Al on Zr's site next to Al on Zr's site in monoclinic ZrO2 (space group P21/c) was studied in DFT-HSE06, where its binding energy of the complex for (Al_Zr-Al_Zr)^0 formed from Al_Zr^0 + Al_Zr^0 (> 0 is attractive) equals 1.89 eV and its binding energy of the complex for (Al_Zr-Al_Zr)^-2 formed from Al_Zr^-1 + Al_Zr^-1 (> 0 is attractive) equals 0.08 eV.

Yttrium substituting for germanium paired with silicon substituting for germanium in α-quartz GeO2 (space group P3121) was studied in DFT-HSE06 (remark: Si_Ge–Y_Ge can rearrange into a lower defect; the host may rearrange around Si_Ge–Y_Ge(+1); Y_Ge can rearrange into a lower defect; the host may rearrange around Y_Ge(+1)), where its binding energy of the complex for (Si_Ge-Y_Ge)^+1 formed from Si_Ge^0 + Y_Ge^+1 (> 0 is attractive) equals 0.10 eV.

Within PBE0, fluorine substituting for oxygen paired with fluorine substituting for oxygen in cubic Sc2O3 is found to have a binding energy of the complex for (F_O-F_O)^+2 formed from F_O^+1 + F_O^+1 (> 0 is attractive) of -0.24 eV, a binding energy of the complex for (F_O-F_O)^0 formed from F_O^0 + F_O^0 (> 0 is attractive) of 0.33 eV, a binding energy of the complex for (F_O-F_O)^-1 formed from F_O^-1 + F_O^0 (> 0 is attractive) of 0.30 eV and a binding energy of the complex for (F_O-F_O)^-2 formed from F_O^-1 + F_O^-1 (> 0 is attractive) of 0.04 eV.

Within DFT-HSE06, an oxygen vacancy paired with a hafnium vacancy in HfZrO4 (space group Pc) (ordered arrangement of the alloy atoms) (remark: v_Hf–v_O(-6) may not be converged; v_Hf can rearrange into a lower defect) is found to have a binding energy of the complex for n-type limit, EF = Ec (> 0 is attractive) of -0.42 eV.

Within DFT-HSE06, rhenium substituting for tungsten paired with nitrogen substituting for selenium in 2H-WSe2 (space group P63/mmc) (remark: the donor level of Re_W is probably too deep) is found to have a binding energy of the complex for p-type limit, EF = Ev (> 0 is attractive) of -0.03 eV, a binding energy of the complex for EF = Ev + Eg/2 (> 0 is attractive) of 0.33 eV, a binding energy of the complex for n-type limit, EF = Ec (> 0 is attractive) of -0.07 eV and a binding energy of the complex for neutral pair from neutral constituents (> 0 is attractive) of 1.06 eV.

Yttrium substituting for hafnium paired with silicon substituting for hafnium in HfO2 (space group Pca21) was studied in DFT-HSE06, where its binding energy of the complex for (Si_Hf-Y_Hf)^0 formed from Si_Hf^+1 + Y_Hf^-1 (> 0 is attractive) equals 0.42 eV, its binding energy of the complex for (Si_Hf-Y_Hf)^-1 formed from Si_Hf^0 + Y_Hf^-1 (> 0 is attractive) equals 0.35 eV and its binding energy of the complex for (Si_Hf-Y_Hf)^-3 formed from Si_Hf^-2 + Y_Hf^-1 (> 0 is attractive) equals -0.08 eV.

Within DFT-r2SCAN, germanium substituting for aluminum paired with carbon substituting for aluminum in α-Al2O3 (space group R-3c) (remark: C_Al–Ge_Al(-3) has rearranged away from the named sites; the host may rearrange around C_Al–Ge_Al(-3); the host may rearrange around C_Al(-2)) is found to have a binding energy of the complex for (C_Al-Ge_Al)^-3 formed from C_Al^-2 + Ge_Al^-1 (> 0 is attractive) of 1.92 eV.

Within DFT-r2SCAN, a zinc vacancy paired with tin substituting for gallium in InGaZnO4 (space group P2/m) (ordered arrangement of the alloy atoms) (remark: the host may rearrange around Sn_Ga–v_Zn(+2); a lower state of Sn_Ga–v_Zn(+2) may be missing; the host may rearrange around v_Zn(+1); a lower state of v_Zn(+1) may be missing) is found to have a binding energy of the complex for (Sn_Ga-V_Zn)^+2 formed from Sn_Ga^+1 + V_Zn^+1 (> 0 is attractive) of 0.25 eV.

Within DFT-HSE06, an interstitial hydrogen atom paired with boron substituting for carbon in 3C-SiC is found to have a binding energy of the complex for (B_C-H_i)^+1 formed from B_C^0 + H_i^+1 (> 0 is attractive) of 1.03 eV and a binding energy of the complex for (B_C-H_i)^0 formed from B_C^-1 + H_i^+1 (> 0 is attractive) of 1.68 eV.

Within DFT-HSE06, an interstitial fluorine atom paired with aluminum substituting for gallium in GaN (remark: Al_Ga–F_i can rearrange into a lower defect; F_i can rearrange into a lower defect) is found to have a binding energy of the complex for p-type limit, EF = Ev (> 0 is attractive) of 0.30 eV, a binding energy of the complex for EF = Ev + Eg/2 (> 0 is attractive) of 0.34 eV, a binding energy of the complex for n-type limit, EF = Ec (> 0 is attractive) of 0.34 eV and a binding energy of the complex for neutral pair from neutral constituents (> 0 is attractive) of 0.34 eV.

Within DFT-HSE06, a titanium vacancy paired with niobium substituting for titanium in rutile TiO2 (space group P42/mnm) (remark: sensitive to the host's soft mode; the host may rearrange around Nb_Ti–v_Ti(+1); the host may rearrange around v_Ti(0)) is found to have a binding energy of the complex for Fermi level at the host's own trapped hole's level (> 0 is attractive) of 0.13 eV.

An interstitial lithium atom paired with hafnium substituting for silicon in α-quartz SiO2 was studied in DFT-HSE06 (remark: the host may rearrange around Hf_Si–Li_i(-1); the host may rearrange around Li_i(-1)), where its binding energy of the complex for n-type limit, EF = Ec (> 0 is attractive) equals 1.19 eV.

K on Sn's site next to a vacancy of O in alpha-SnO (space group P4/nmm) was studied in DFT-r2SCAN, where its binding energy of the complex for (K_Sn-V_O)^+1 formed from K_Sn^-1 + V_O^+2 (> 0 is attractive) equals 0.75 eV.

Carbon substituting for nitrogen paired with aluminum substituting for boron in hexagonal BN was studied in PBE0, where its binding energy of the complex for (Al_B-C_N)^+1 formed from Al_B^0 + C_N^+1 (> 0 is attractive) equals 0.59 eV, its binding energy of the complex for (Al_B-C_N)^0 formed from Al_B^0 + C_N^0 (> 0 is attractive) equals -0.21 eV and its binding energy of the complex for (Al_B-C_N)^-1 formed from Al_B^0 + C_N^-1 (> 0 is attractive) equals -0.34 eV.

Within DFT-HSE06, a germanium vacancy paired with tin substituting for germanium in zinc-blende SiGe (ordered arrangement of the alloy atoms) (remark: Sn_Ge–v_Ge(0) can rearrange into a lower defect; Sn_Ge(0) can rearrange into a lower defect; v_Ge(0) can rearrange into a lower defect) is found to have a binding energy of the complex for (Sn_Ge-V_Ge)^0 formed from Sn_Ge^0 + V_Ge^0 (> 0 is attractive) of 0.41 eV.

An oxygen vacancy paired with indium substituting for tin in cassiterite (SnO2) was studied in DFT-HSE06, where its binding energy of the complex for (In_Sn-V_O)^+1 formed from In_Sn^-1 + V_O^+2 (> 0 is attractive) equals 1.23 eV.

Within PBE0, calcium substituting for gallium paired with beryllium substituting for gallium in monoclinic Ga2O3 is found to have a binding energy of the complex for (Be_Ga-Ca_Ga)^0 formed from Be_Ga^0 + Ca_Ga^0 (> 0 is attractive) of 1.19 eV, a binding energy of the complex for (Be_Ga-Ca_Ga)^-1 formed from Be_Ga^0 + Ca_Ga^-1 (> 0 is attractive) of 0.40 eV and a binding energy of the complex for (Be_Ga-Ca_Ga)^-2 formed from Be_Ga^-1 + Ca_Ga^-1 (> 0 is attractive) of -0.24 eV.

Within DFT-HSE06, an oxygen vacancy paired with an oxygen vacancy in zircon (ZrSiO4) is found to have a binding energy of the complex for (V_O-V_O)^+4 formed from V_O^+2 + V_O^+2 (> 0 is attractive) of 0.98 eV, a binding energy of the complex for (V_O-V_O)^+1 formed from V_O^0 + V_O^+1 (> 0 is attractive) of 1.26 eV, a binding energy of the complex for (V_O-V_O)^0 formed from V_O^0 + V_O^0 (> 0 is attractive) of 0.35 eV, a binding energy of the complex for (V_O-V_O)^-2 formed from V_O^-1 + V_O^-1 (> 0 is attractive) of 0.41 eV and a binding energy of the complex for (V_O-V_O)^-3 formed from V_O^-2 + V_O^-1 (> 0 is attractive) of 0.20 eV.

An oxygen vacancy paired with nitrogen substituting for oxygen in cubic Y2O3 was studied in DFT-HSE06, where its binding energy of the complex for EF = Ev + Eg/2 (> 0 is attractive) equals 0.93 eV, its binding energy of the complex for n-type limit, EF = Ec (> 0 is attractive) equals -0.13 eV and its binding energy of the complex for neutral pair from neutral constituents (> 0 is attractive) equals 2.20 eV.

Within DFT-HSE06, silicon on the hafnium site paired with boron substituting for silicon in hafnon (HfSiO4) is found to have a binding energy of the complex for (B_Si-Si_Hf)^0 formed from B_Si^0 + Si_Hf^0 (> 0 is attractive) of 1.46 eV, a binding energy of the complex for (B_Si-Si_Hf)^-1 formed from B_Si^-1 + Si_Hf^0 (> 0 is attractive) of 1.10 eV, a binding energy of the complex for (B_Si-Si_Hf)^-2 formed from B_Si^-1 + Si_Hf^-1 (> 0 is attractive) of 0.47 eV and a binding energy of the complex for (B_Si-Si_Hf)^-3 formed from B_Si^-1 + Si_Hf^-2 (> 0 is attractive) of -0.37 eV.

A substitutional antimony impurity paired with a substitutional arsenic impurity in Si was studied in DFT-HSE06, where its binding energy of the complex for (As_Si-Sb_Si)^+2 formed from As_Si^+1 + Sb_Si^+1 (> 0 is attractive) equals -0.56 eV, its binding energy of the complex for (As_Si-Sb_Si)^+1 formed from As_Si^+1 + Sb_Si^+1 + e⁻ (> 0 is attractive) equals -0.20 eV and its binding energy of the complex for (As_Si-Sb_Si)^0 formed from As_Si^+1 + Sb_Si^+1 + 2 e⁻ (> 0 is attractive) equals 0.10 eV.

Within PBE0, magnesium substituting for zinc paired with silver substituting for zinc in ZnO is found to have a binding energy of the complex for (Ag_Zn-Mg_Zn)^+1 formed from Ag_Zn^+1 + Mg_Zn^0 (> 0 is attractive) of 0.01 eV, a binding energy of the complex for (Ag_Zn-Mg_Zn)^0 formed from Ag_Zn^0 + Mg_Zn^0 (> 0 is attractive) of 0.01 eV and a binding energy of the complex for (Ag_Zn-Mg_Zn)^-1 formed from Ag_Zn^-1 + Mg_Zn^0 (> 0 is attractive) of 0.03 eV.

Within DFT-HSE06, a vacancy of As next to interstitial H in zinc-blende AlAs (space group F-43m) is found to have a binding energy of the complex for (V_As-H_i)^+2 formed from V_As^+1 + H_i^+1 (> 0 is attractive) of 1.56 eV, a binding energy of the complex for (V_As-H_i)^0 formed from V_As^+1 + H_i^-1 (> 0 is attractive) of 1.87 eV, a binding energy of the complex for (V_As-H_i)^-1 formed from V_As^0 + H_i^-1 (> 0 is attractive) of 1.43 eV and a binding energy of the complex for (V_As-H_i)^-2 formed from V_As^-1 + H_i^-1 (> 0 is attractive) of 0.78 eV.

Within DFT-HSE06, a substitutional phosphorus impurity paired with a substitutional oxygen impurity in cubic diamond (C) is found to have a binding energy of the complex for p-type limit, EF = Ev (> 0 is attractive) of -0.65 eV, a binding energy of the complex for EF = Ev + Eg/2 (> 0 is attractive) of 1.65 eV, a binding energy of the complex for n-type limit, EF = Ec (> 0 is attractive) of 5.16 eV and a binding energy of the complex for neutral pair from neutral constituents (> 0 is attractive) of 3.79 eV.

Within DFT-HSE06, C on S's site next to interstitial H in 2H-MoS2 (space group P63/mmc) is found to have a binding energy of the complex for (C_S-H_i)^-1 formed from C_S^-1 + H_i^0 (> 0 is attractive) of 3.61 eV.

Within DFT-HSE06, Ti on Mg's site next to a vacancy of O in MgO (space group Fm-3m) (remark: Ti_Mg–v_O(+4) may not be converged) is found to have a binding energy of the complex for p-type limit, EF = Ev (> 0 is attractive) of -1.92 eV.

Chlorine substituting for oxygen paired with chlorine substituting for oxygen in Cu2O (space group Pn-3m) was studied in DFT-HSE06, where its binding energy of the complex for (Cl_O-Cl_O)^+2 formed from Cl_O^+1 + Cl_O^+1 (> 0 is attractive) equals -0.11 eV and its binding energy of the complex for (Cl_O-Cl_O)^+1 formed from Cl_O^0 + Cl_O^+1 (> 0 is attractive) equals 0.80 eV.

Ge on La's site next to Si on La's site in hexagonal La2O3 (space group P-3m1) was studied in DFT-HSE06, where its binding energy of the complex for Fermi level at the host's own trapped hole's level (> 0 is attractive) equals -0.13 eV, its binding energy of the complex for EF = Ev + Eg/2 (> 0 is attractive) equals -0.13 eV and its binding energy of the complex for neutral pair from neutral constituents (> 0 is attractive) equals 2.65 eV.

Within DFT-HSE06, a phosphorus vacancy paired with nitrogen substituting for phosphorus in GaP (remark: N_P–v_P can rearrange into a lower defect; v_P can rearrange into a lower defect) is found to have a binding energy of the complex for (N_P-V_P)^+3 formed from N_P^0 + V_P^+3 (> 0 is attractive) of 0.17 eV, a binding energy of the complex for (N_P-V_P)^+1 formed from N_P^0 + V_P^+1 (> 0 is attractive) of 0.12 eV and a binding energy of the complex for (N_P-V_P)^-1 formed from N_P^0 + V_P^-1 (> 0 is attractive) of 0.21 eV.